Calculated properties

Q: What does DFT-r2SCAN give for YFeB4 in Pbam?
A: The ρ × λ (worst axis) is 46.2 ×10⁻¹⁶ Ω m².